Simulation summary

Calculations on monoclinic MnSb4 in #12 with r²SCAN+rVV10 yield an intraband plasma frequency of 3.04 eV, a r.m.s. Fermi speed of 5.06 ×10⁵ m/s, a ρ·λ of 28.2 ×10⁻¹⁶ Ω m², a minimum plasma frequency of 2.58 eV, a largest intraband plasma frequency of 3.34 eV and a resistivity–mean free path product along the best axis of 22.8 ×10⁻¹⁶ Ω m².
With DFT (r2SCAN), we obtain for the (110) surface of Gd3NbO7 in C2221 (ending in O over 2 O, from the bulk band edges) a surface electron affinity of 2.91 eV.
With DFT (r2SCAN), we obtain for triclinic CsPuBS4 in #2 an electron mass 2° off the a-axis of 19 m₀ and an electron effective mass at 3° from the normal to the ac plane of 33 m₀.
Calculations on tetragonal Hf3Zn in #123 with optPBE-vdW yield a lowest optical phonon frequency at Γ (imaginary shown as negative) of 82.31 cm^-1.
With DFT (r2SCAN), we obtain for monoclinic Na3BiCd2O6 in #12 a b-axis hole mass m_h,b of 3.8 m₀, a hole band mass in a direction inclined at 2° to [100] of 5.2 m₀ and an effective hole mass along a direction tilted 2° from the normal to the a–b plane of 10 m₀.
Calculations on tetragonal Rb2CrCl5 in #123 with r²SCAN+U+rVV10 shifted to the HSE06 gap yield an E_onset (direct absorption, α = 1/μm) of 3.49 eV, a computed offset of the absorption onset above the band gap of 0.52 eV, an E_onset (direct absorption, α = 10/μm) of 3.81 eV, a direct contribution to the absorption coefficient at 589 nm of 0.00 per μm and a theoretical maximum power conversion efficiency of a 0.5 μm thick solar cell from direct absorption of 1.3 %.
With DFT (r2SCAN), we obtain for monoclinic Sr3Ga4Si2 in #12 a G-modulus of 45.7 GPa, a Young's modulus E of 107 GPa, a lateral contraction ratio ν of 0.17, a ρ_calc of 4.51 g cm⁻³, a B of 52.9 GPa and a universal anisotropy of 0.31.
Calculations on orthorhombic Ga2CrNpO8 in #65 with DFT (r2SCAN) yield a splitting between the top valence band and the next same-spin band of 0.28 eV.
Calculations on monoclinic Ti6RuAl in #12 with DFT (r2SCAN) yield an interband contribution to ε_2 at 0.5 eV of 72, an interband contribution to ε_2 at 0.75 eV of 58, an interband contribution to ε_2 at 1 eV of 42, an interband contribution to ε_2 at 1.25 eV of 32, an interband contribution to ε_2 at 1.5 eV of 29 and an interband contribution to ε_2 at 2 eV of 26.
With DFT (r2SCAN), we obtain for hexagonal CaLaNi4Sn2 in #187 a G-modulus of 34.0 GPa, a Young's modulus E of 88.4 GPa, a lateral contraction ratio ν of 0.30, a ρ_calc of 6.80 g cm⁻³, a B of 67.6 GPa and a universal anisotropy of 1.1.
Calculations on amorphous Ta0.6Ba0.2La0.1Si0.1O2.05 with r²SCAN+rVV10 (remark: a learned potential made the glass; this method failed its lab check; its conductivities tend to be low) yield a 600 K thermal conductivity by the Allen-Feldman (AF) method of 0.656 W/mK.
Calculations on BaCaFeN2 in C2/m (at 600 K) with DFT (r2SCAN) yield a phonon frequency at which cumulative κ_lat reaches 50% of the total of 44 cm^-1 and a phonon frequency at which cumulative κ_lat reaches 90% of the total of 103 cm^-1.
With SG4, we obtain for monoclinic AuAg5Zn6 (100) in #12 (film 6.8 angstroms in thickness) (remark: doubtful: it includes the strain energy of another functional's geometry) a surface energy per unit area of 1.07 J m-2.
Calculations on LaNbPO in P4/nmm with DFT (r2SCAN) yield a n(La 5d) per atom summed over filled states of 1.4, an occupied La 5d band centre relative to E_F of -3.93 eV, a n(La 4f) per atom summed over filled states of 0.2, an occupied La 4f band centre relative to E_F of -3.13 eV, a n(Nb 4d) per atom summed over filled states of 4.3 and an occupied Nb 4d band centre relative to E_F of -2.27 eV.
Calculations on cubic TiFeIrGa in #216 (at T = 600 K) with DFT (r2SCAN) yield a 3rd-order/2nd-order force ratio in percent for thermal displacements with classical statistics of 17, a percentage of the inverse lifetime of heat-carrying phonons due to four-phonon collisions of 7 and an off-diagonal contribution to lattice thermal conductivity in percent of 1.
With DFT (r2SCAN), we obtain for Hg2GaC in P21/c a square root of the Fermi-surface average of v_F² of 6.91 10⁵ m/s, a plasma energy along the a direction of 0.57 eV, a b-axis plasma frequency of 4.16 eV and a plasma energy along the c direction of 4.99 eV.
Calculations on C14H10O4N2 in P-1 with r²SCAN+rVV10 shifted to the HSE06 gap yield an index of refraction at 589 nm along a principal axis tilted 30° from a of 1.52, a refractive index for 589 nm light polarised at an angle of 42° to the b-axis of 1.94 and a 589 nm refractive index for polarization 24° off the c-axis of 2.56.
With DFT (r2SCAN), we obtain for tetragonal Ba2SrHf2O7 in #139 an electron–LO-phonon coupling constant α_e of 3.71, an electron polaron binding energy of 208 meV, a polaron mass for electrons of 2.2 m₀ and an effective longitudinal optical phonon frequency of 53 meV.
Calculations on cubic LaCrO3 (210) in #221 (outermost layer a half-occupied layer of LaO, subsurface CrO2, from the bulk band edges) with r²SCAN+U yield a surface electron affinity of 1.06 eV.
Calculations on C3H5N5 in P21/c with r²SCAN+rVV10 yield a G-modulus of 6.1 GPa, a Young's modulus E of 16.3 GPa, a lateral contraction ratio ν of 0.33, a ρ_calc of 1.65 g cm⁻³, a B of 14.5 GPa and a universal anisotropy of 7.5.
Calculations on electrons in the conduction band of tetragonal Ba2HfO4 in #139 with HSE06 with spin–orbit coupling yield a thermoelectric power (TEP) at 300 K with doping of 1e+18 per cubic centimetre of -415 μV/K, a thermoelectric power (TEP) at 300 K with doping of 1e+19 per cubic centimetre of -224 μV/K, a thermoelectric power (TEP) at 300 K with doping of 1e+20 per cubic centimetre of -79 μV/K and a thermoelectric power (TEP) at 300 K with doping of 1e+21 per cubic centimetre of -44 μV/K.
With Boltzmann equation in PET-OMat, on a structure that the potential relaxed and DFT didn't, we obtain for Co2V2O7 in C2/c (temperature: 300) an off-diagonal share of the lattice thermal conductivity at 300 K in an MLIP-based BTE calculation of 16.16 %, a τ_4ph⁻¹/τ_tot⁻¹ for heat-carrying phonons at T = 300 K (machine-learned potential, Boltzmann equation) of 19.9 %, a phonon MFP at 50% of cumulative κ_L at 300 K from the Boltzmann transport equation with an MLIP of 23.4 nm, a phonon thermal conductivity along a at 300 K from the BTE with MLIP force constants of 3.16 W/mK, a lattice thermal conductivity κ_b at 300 K from BTE calculations with an ML potential of 2.39 W/mK and a lattice thermal conductivity along [001] at 300 K obtained by solving the BTE with MLIP force constants of 2.69 W/mK.
With Boltzmann equation in r²SCAN, we obtain for trigonal Zn2GaO2N in #156 (temperature: 300) an average κ_L (r2SCAN, 300 K) of 44.3 W/mK, a minimum principal component of κ_ph(300 K) from the BTE at the r²SCAN level of 37.43 W/mK, a κ_L,max/κ_L,min at 300 K (r2SCAN, BTE) of 1.27, a mean relative phonon linewidth at 300 K (BTE, r2SCAN) of 0.80 % and a fraction of the phonon thermal conductivity carried by interband tunneling at 300 K (r2SCAN BTE) of 0.60 %.
With r²SCAN+rVV10, we obtain for tetragonal ordered GaSb0.75As0.25 in #121 (at T = 300 K) a phonon thermal conductivity of 22 W/mK, an isotopically pure κ_ph of 22 W/mK, a polycrystalline lattice thermal conductivity (100 nm grain size) of 8.1 W/mK, a lattice thermal diffusivity of 15 mm²/s, a C_V/V of 1.46 MJ/(m³ K) and a heat-capacity-weighted anharmonic linewidth-to-frequency ratio in percent of 0.54. In experiments on GaSb0.75As0.25 (alloy, F-43m), the thermal conductivity is 0.058 W/(cm K) (ceramic, 300 K, total, hot pressed).